First-principles data

Q: What does r2SCAN meta-GGA give for intermetallic WPt₁₂Zn₃ (P4/mmm)?
A: The mean imaginary dielectric constant ε₂ due to interband transitions at wavelengths of 800 to 2500 nm is 50.

Q: What does HSE06 + SOC give for holes in glaserite-type K₃YV₂O₈?
A: The Seebeck coefficient α for a doping density of 1e+18/cm³ at 600 K is 820 uV/K, the Seebeck coefficient α for a doping density of 1e+19/cm³ at 600 K is 621 uV/K, the Seebeck coefficient α for a doping density of 1e+20/cm³ at 600 K is 423 uV/K and the Seebeck coefficient α for a doping density of 1e+21/cm³ at 600 K is 225 uV/K.

Q: What does r2SCAN meta-GGA give for MnPt2Al (P4/mmm) (remark: not the ground state)?
A: The density of electronic states g(E) within roughly 0.2 eV on either side of the Fermi level is 0.235 states/eV per atom, the avg. Fermi velocity vF is 8.041 10⁵ m/s, the spin polarisation of the electronic states near the Fermi level is 16.37 %, the VRH shear modulus G is 81.33 GPa, the VRH Young's modulus is 213.4 GPa and the c11 is 320.4 GPa.

Q: What does r2SCAN meta-GGA give for a neutral vacant manganese site in tetragonal Mn₂Sb (under Mn-rich growth conditions, 2a site at x = 0.75, y = 0.25, z = 0)?
A: The unrelaxed E_form is 0.33 eV and the change in net magnetisation is 3.4 Bohr magnetons.